Formula  Space group  Case  Functional  Result
CsInAl2I8  R-3  -  r²SCAN+rVV10  calculated SOC-corrected minimum direct gap 3.29 eV
CaNi2As2  I4/mmm  (001) facet, outermost layer a half-occupied layer of Ca, subsurface As  r2SCAN  vacuum work function 2.51 eV